{"formula": "cubic Ca6Fe7V3O24", "sg": "#220", "xc": "r²SCAN+U", "volume per atom [A^3/atom]": 12.1}
{"formula": "orthorhombic NiIrCu", "sg": "#63", "case": "Mössbauer hyperfine parameters of 193Ir", "xc": "r2SCAN meta-GGA", "δ(Ir) relative to metallic Ir [mm/s]": 0.52}